DFT results

amorphous Ni68Si27W5; r2SCAN (remark: a learned potential made the glass; some cells are partly ordered; this method failed its lab check); κ$_{tot}$(300 K): 6.04 W m-1 K-1; κ$_e$ at 300 K: 5.26 W m-1 K-1; vibrational thermal conductivity κ$_{vib}$ (300 K): 0.78 W m-1 K-1
glassy TaP (atomic ratio Ta:P = 80:20); r2SCAN (remark: a learned potential made the glass; this method failed its lab check); κ$_{tot}$(300 K): 4.40 W m-1 K-1; κ$_e$ at 300 K: 3.91 W m-1 K-1; vibrational thermal conductivity κ$_{vib}$ (300 K): 0.48 W m-1 K-1